Simulation summary

Fe3RhPd4 (Pmma) by r2SCAN => 3d-projected local density of states at the Fermi level per eV per iron atom 0.52, 4d-projected local density of states at the Fermi level per eV per rhodium atom 0.89, 4d-projected local density of states at the Fermi level per eV per palladium atom 0.28